Compound, Space group, Functional, Remark, Result, experiment
B12H12Zr, C2/c, r2SCAN meta-GGA, -, convex hull distance ΔE_hull 19 meV atom⁻¹; cohesive energy 4.52 eV/atom; crystallographic density D_x 1.61 g/cc, -
sodium thallium indium iodide Na2Tl3InI6, C2/m, r2SCAN+rVV10, -, convex hull distance ΔE_hull 29 meV atom⁻¹; cohesive energy 2.63 eV/atom; crystallographic density D_x 5.49 g/cc; formation energy with SOC -0.861 eV/atom, -
cesium thulium zinc telluride CsTmZnTe3, Cmcm, r2SCAN+rVV10, 4f levels left out, convex hull distance ΔE_hull 0.0 meV atom⁻¹; crystallographic density D_x 5.95 g/cc; formation energy with SOC -1.280 eV/atom, "density = 5.955 g/cm³ (orthorhombic, 153 K, calculated from X-ray cell)"
cesium gold neptunium telluride CsAuNpTe3, Cmcm, r2SCAN+rVV10, -, convex hull distance ΔE_hull 0.0 meV atom⁻¹; cohesive energy 3.85 eV/atom; crystallographic density D_x 7.51 g/cc; formation energy with SOC -1.002 eV/atom, -
CCsNpO5, P6_3/mmc, r2SCAN+U, -, convex hull distance ΔE_hull 0.0 meV atom⁻¹; crystallographic density D_x 5.54 g/cc, -
C12H9ClN2O4, P-1, r2SCAN+rVV10, -, convex hull distance ΔE_hull 510 meV atom⁻¹; cohesive energy 4.91 eV/atom; crystallographic density D_x 1.72 g/cc, -
Li5AsS4Br2, Amm2, r2SCAN meta-GGA, -, convex hull distance ΔE_hull 24 meV atom⁻¹; cohesive energy 3.30 eV/atom; crystallographic density D_x 2.69 g/cc, -
C13H11NO5, P-1, r2SCAN+rVV10, -, convex hull distance ΔE_hull 205 meV atom⁻¹; cohesive energy 5.19 eV/atom; crystallographic density D_x 1.53 g/cc, -
CeK2S6Sb2, C2/m, r2SCAN+rVV10, -, convex hull distance ΔE_hull 59 meV atom⁻¹; cohesive energy 3.89 eV/atom; crystallographic density D_x 3.51 g/cc; formation energy with SOC -1.138 eV/atom, -
copper gold gallium selenide CuAuGa2Se4, I-4, r2SCAN meta-GGA, -, convex hull distance ΔE_hull 50 meV atom⁻¹; cohesive energy 3.36 eV/atom; crystallographic density D_x 6.42 g/cc; formation energy with SOC -0.468 eV/atom, -
cesium potassium calcium bromide Cs3K3CaBr8, R-3m, r2SCAN+rVV10, -, convex hull distance ΔE_hull 38 meV atom⁻¹; cohesive energy 3.33 eV/atom; crystallographic density D_x 3.16 g/cc, -
F7HK2Ti, P2_1/m, r2SCAN meta-GGA, -, convex hull distance ΔE_hull 0.0 meV atom⁻¹; cohesive energy 4.55 eV/atom; crystallographic density D_x 2.71 g/cc, -
rubidium thallium plutonium bromide Rb3Tl3PuBr8, R-3m, r2SCAN+U, -, convex hull distance ΔE_hull 59 meV atom⁻¹; crystallographic density D_x 4.67 g/cc, -
platinum(II) sulfate (PtSO4), Cc, r2SCAN+rVV10, -, convex hull distance ΔE_hull 45 meV atom⁻¹; cohesive energy 4.40 eV/atom; crystallographic density D_x 5.88 g/cc; formation energy with SOC -0.960 eV/atom, -
strontium cadmium manganese chloride SrCdMn2Cl8, P2/m, r2SCAN+U+rVV10, -, convex hull distance ΔE_hull 53 meV atom⁻¹; crystallographic density D_x 3.30 g/cc, -
Ra2UF8, C2/m, r2SCAN+U, -, convex hull distance ΔE_hull 0.0 meV atom⁻¹; crystallographic density D_x 7.64 g/cc, -
thallium silver cobalt bromide TlAgCo2Br6, C2/c, r2SCAN+U+rVV10, -, convex hull distance ΔE_hull 41 meV atom⁻¹; crystallographic density D_x 5.19 g/cc; formation energy with SOC -0.627 eV/atom, -
cesium rhodium fluoride CsRhF6, R-3, r2SCAN meta-GGA, -, convex hull distance ΔE_hull 0.0 meV atom⁻¹; cohesive energy 3.51 eV/atom; crystallographic density D_x 4.17 g/cc, -
Rb3La3PuSe8, R-3m, r2SCAN+rVV10, -, convex hull distance ΔE_hull 43 meV atom⁻¹; cohesive energy 4.66 eV/atom; crystallographic density D_x 4.87 g/cc; formation energy with SOC -1.968 eV/atom, -
Rb3Se2Te2V, Fmm2, r2SCAN+rVV10, -, convex hull distance ΔE_hull 58 meV atom⁻¹; cohesive energy 3.29 eV/atom; crystallographic density D_x 3.97 g/cc; formation energy with SOC -1.059 eV/atom, -
strontium magnesium chromium nitride Sr2MgCrN4, Pmmn, r2SCAN meta-GGA, -, convex hull distance ΔE_hull 49 meV atom⁻¹; cohesive energy 4.46 eV/atom; crystallographic density D_x 4.25 g/cc, -
cesium yttrium zirconium sulfide Cs2Y2ZrS6, C2/m, r2SCAN+rVV10, -, convex hull distance ΔE_hull 0.0 meV atom⁻¹; cohesive energy 5.25 eV/atom; crystallographic density D_x 3.71 g/cc, -
potassium silver sulfide KAgS, Pnma, r2SCAN+rVV10, -, convex hull distance ΔE_hull 18 meV atom⁻¹; cohesive energy 3.16 eV/atom; crystallographic density D_x 3.25 g/cc, -
cesium manganese palladium bromide Cs2MnPdBr6, Fm-3m, r2SCAN+U+rVV10, -, convex hull distance ΔE_hull 45 meV atom⁻¹; crystallographic density D_x 5.01 g/cc, -
Cl2FRbV, P4/mmm, r2SCAN+U, -, convex hull distance ΔE_hull 52 meV atom⁻¹; crystallographic density D_x 3.48 g/cc, -
sodium silver osmium bromide NaAgOsBr6, P-31c, r2SCAN+rVV10, -, convex hull distance ΔE_hull 45 meV atom⁻¹; cohesive energy 2.99 eV/atom; crystallographic density D_x 5.50 g/cc, -
barium thulium protactinium sulfide Ba2TmPaS6, P2_1/c, r2SCAN+rVV10, 4f levels left out, convex hull distance ΔE_hull 0.0 meV atom⁻¹; crystallographic density D_x 5.31 g/cc, -
LiBiSnTe3, P3m1, r2SCAN+rVV10, -, convex hull distance ΔE_hull 15 meV atom⁻¹; cohesive energy 3.01 eV/atom; crystallographic density D_x 6.54 g/cc; formation energy with SOC -0.449 eV/atom, -
FeO7P2, Cc, r2SCAN+U, -, convex hull distance ΔE_hull 139 meV atom⁻¹; crystallographic density D_x 2.95 g/cc, -
Rb2InNpCl6, P21/c, r2SCAN+U, -, convex hull distance ΔE_hull 45 meV atom⁻¹; crystallographic density D_x 3.53 g/cc, -
C24H26Cl2N4O12, P2/c, r2SCAN+rVV10, -, convex hull distance ΔE_hull 183 meV atom⁻¹; cohesive energy 4.91 eV/atom; crystallographic density D_x 1.64 g/cc, -
KEu(SO4)2·H2O, P2_1/c, r2SCAN meta-GGA, -, convex hull distance ΔE_hull 0.0 meV atom⁻¹; cohesive energy 4.52 eV/atom; crystallographic density D_x 3.49 g/cc, -